When Ba1 Mo3 Te3 [P6_3/m] is calculated with r²SCAN+rVV10, the Ba 5d PDOS at EF (states/eV/Ba atom) is 0.45, the Mo 4d PDOS at EF (states/eV/Mo atom) is 0.68, the Te 5s PDOS at EF (states/eV/Te atom) is 0.015 and the Te 5p PDOS at EF (states/eV/Te atom) is 0.048.
We ran r²SCAN with HSE06 band edges on Zr on La's site in orthorhombic LaYO3 [Pnma] (in the growth that favours it most) and found that its formation energy ΔEf with the Fermi level at the center of the bandgap is 0.21 eV.
When hexagonal TaB2 (10-12) deposited on tetragonal SrTiN2 (001) is calculated with r²SCAN+rVV10 with HSE06 band edges (remark: this method failed a lab check: a barrier's change between two metals on one substrate), the ΦBn is 0.12 eV and the ΦBp is 1.80 eV.
When Br8 Ca1 Na3 Tl3 [R-3m] is calculated with r²SCAN+rVV10, the energy separation between the two highest valence bands is 0.38 eV.
We ran r²SCAN shifted to the HSE06 gap on Ge1 O4 Sn1 [I4_1md] and found that its E_onset (direct absorption, α = 1/μm) is 3.81 eV, its calculated energy difference ΔE (absorption onset minus band gap) is 0.75 eV, its E_onset (direct absorption, α = 10/μm) is 5.20 eV, its 589 nm absorption coefficient due to k-conserving transitions is 0.00 per μm and its photovoltaic efficiency limit of a 0.5 μm film from direct optical transitions is 0.3 %.
We ran r²SCAN+U ΔSCF, scaled to measurement on Ba2 Br2 Cs1 H5 Na2 [I4/mmm] and found that its estimated energy of the first Ce³⁺ 4f–5d absorption band is 3.28 eV.
When K2 S6 Sc2 Ti1 [C2/m] is calculated with HSE, the calculated smallest direct gap is 2.25 eV and the calculated band gap with SOC is 1.93 eV.
When C10H20N4O4S [P-1] is calculated with r²SCAN+rVV10, the stiffness coefficient c11 is 20.4 GPa, the stiffness coefficient c12 is 15.2 GPa, the stiffness coefficient c13 is 16.5 GPa, the stiffness coefficient c22 is 43.7 GPa, the stiffness coefficient c23 is 40.2 GPa and the stiffness coefficient c33 is 65.5 GPa.
When As2 La1 Ni5 [Immm] is calculated with r²SCAN (remark: metallic, and in good metals electrons carry most of the heat), the Pugh ratio (K/G) is 2.70, the longitudinal speed of sound is 5.05 km s⁻¹, the vt is 2.52 km s⁻¹, the average acoustic velocity is 2.82 km s⁻¹, the Debye temperature is 344 K and the κ_min is 0.94 W/(m·K).
We ran r²SCAN on OsSbTe [P21/c] (at 600 K) and found that its phonon frequency below which 50% of the heat is carried for a grain size of 100 nm is 83 cm⁻¹ and its phonon frequency below which 90% of the heat is carried for a grain size of 100 nm is 142 cm⁻¹.
We ran r²SCAN+rVV10 with HSE06 band edges on H_i in Ga2 S2 Te1 [Cc] and found that its E(-1/+1) - E_VBM is 1.55 eV and its E_CBM - E(-1/+1) is 0.98 eV.
We ran r²SCAN on Y3Pt2Si2 [Cmcm] and found that its interband imaginary permittivity ε″ at 0.5 eV is 32, its interband imaginary permittivity ε″ at 0.75 eV is 24, its interband imaginary permittivity ε″ at 1 eV is 23, its interband imaginary permittivity ε″ at 1.25 eV is 23, its interband imaginary permittivity ε″ at 1.5 eV is 21 and its interband imaginary permittivity ε″ at 2 eV is 19.
We ran r²SCAN+D3 on non-crystalline Se-As (31 at.% As, balance Se) (remark: a learned potential made the glass) and found that its calculated electronic band gap ignoring tail states is 1.675 eV.
We ran r²SCAN shifted to the HSE06 gap on Cd1 Cu1 F6 Rb1 [Imma] and found that its long-wavelength refractive index is 1.63, its electronic dielectric constant is 2.64, its real part of the complex refractive index at 589 nm is 1.68, its birefringence in the long-wavelength limit is 0.046, its 589 nm birefringence is 0.066 and its Abbe number (νd) is 15.
We ran r²SCAN+rVV10 shifted to the HSE06 gap on C13H11N3O3 [Pc] and found that its long-wavelength refractive index is 2.14, its electronic dielectric constant is 4.56, its real part of the complex refractive index at 589 nm is 3.24, its birefringence in the long-wavelength limit is 0.791, its 589 nm birefringence is 2.628 and its E_onset (direct absorption, α = 1/μm) is 2.13 eV.
When C8H5F3N2O [P-1] is calculated with HSE, the calculated VBM–CBM gap is 3.36 eV.
When F6 Gd1 K2 [P-62m] is calculated with HSE, the calculated smallest direct gap is 0.65 eV.
When the random-alloy phase of Bi2O2Te0.75Se0.25 [I4/mmm] is calculated with r²SCAN, the heat of mixing is 3.8 meV per atom, the solid-solution interaction parameter W is 0.100 eV per shared site, the calculated density is 9.32 g/cm³ and the excess volume relative to Vegard's law is 1.2 %.
When Cu5 Pt1 [C2/m] is calculated with r²SCAN, the σ_abs/V for a small spherical nanoparticle in water at λ = 400–700 nm is 20 μm²/μm³ and the σ_abs/V for a small spherical nanoparticle in water at λ = 700–1350 nm is 4.2 μm²/μm³.
When R-3m RbLuO2(0001) on F-43m LiZnP(110) is calculated with r²SCAN+rVV10 with HSE06 band edges, the valence band offset Ev(RbLuO2) − Ev(LiZnP) is 1.03 eV and the conduction band offset Ec(RbLuO2) − Ec(LiZnP) is 4.35 eV.
We ran HSE on Ac2 H2 S1 Se1 [P-3m1] and found that its calculated VBM–CBM gap is 3.27 eV.
When Cd1 Hg1 Te2 [I-42d] is calculated with r²SCAN+rVV10 and r²SCAN, the max. thickness-shear k² is 0.2 %, the largest effective transverse piezoelectric coefficient of a clamped film is 0.09 C/m2 and the (e31,f²/ε)_max is 0.1 GPa.
When a dilute Ta solute in Mo9Se11 [P63/m] is calculated with r²SCAN (remark: it replaces Mo), the solution enthalpy at the solid solubility limit is 0.06 eV and the volume change ΔV is 3.4 Å³ per solute atom.
We ran r²SCAN on Al2 N4 Sc1 Y1 [P2/m] and found that its effective mass of electrons is 0.37 m0.